According to r2SCAN and r2SCAN+rVV10, BeCdSn2As4 [I-4] has a static dielectric constant of 15.2.
According to r2SCAN, BaRhPd2Ga4 [R-3m, #166] has a colour CIELAB (L*) of 77, a colour CIELAB (a*) of 1, a colour CIELAB (b*) of 19 and a colour CIELAB (C*) of 19.